Simulation summary

AuNaS (space group Cmcm, no. 63); r²SCAN+rVV10; ΔHf: -0.71 eV atom⁻¹
TaTiCo6 (space group P-6m2); r²SCAN; ΔHf: -0.06 eV atom⁻¹
InTlTe₂ (space group Fd-3m, no. 227); r²SCAN; ΔHf: -0.39 eV atom⁻¹
AlInTe₃ (space group Cm, no. 8); r²SCAN; ΔHf: -0.49 eV atom⁻¹
AlBi₂S₂Cl₅ (space group P-1, no. 2); PBE; ΔHf: -1.02 eV atom⁻¹
Zn₃CdSe₂Te₂ (space group P3m1, no. 156); LDA; ΔHf: -0.44 eV atom⁻¹
TaAs₂S₂ (space group R3m, no. 160); r²SCAN+D3; ΔHf: -0.70 eV atom⁻¹
Th₃Bi₂Y₂O₁₂ (space group I4/mmm, no. 139); r²SCAN+rVV10; ΔHf: -3.37 eV atom⁻¹
RuS₂ (space group P4₂/mnm, no. 136); PBE; ΔHf: -0.25 eV atom⁻¹ [experiment: RuS2 (Pa-3): formation enthalpy = -48.1 kcal/mol (298 K)]
Ir₄Rh₄Mg (space group I4/mmm, no. 139); PBEsol; ΔHf: -0.04 eV atom⁻¹
Ni₂Co₂FeTh (space group Cmmm, no. 65); r²SCAN; ΔHf: -0.19 eV atom⁻¹
Ti6RuCu3 (space group P4/mmm); r²SCAN+rVV10; ΔHf: -0.21 eV atom⁻¹
Ni₃GeB₂O₁₂C₂ (space group R-3, no. 148); r²SCAN; ΔHf: -1.74 eV atom⁻¹
SrCO₃ (space group R3m, no. 160); HSE06; ΔHf: -2.33 eV atom⁻¹ [experiment: SrCO3 (strontianite, Pnma): formation enthalpy = -1216 kJ/mol (298.15 K)]
Zn₂NiLi₆Si₃ (space group Imm2, no. 44); r²SCAN; ΔHf: -0.27 eV atom⁻¹
La3InS6 (space group Pnn2); r²SCAN; ΔHf: -2.09 eV atom⁻¹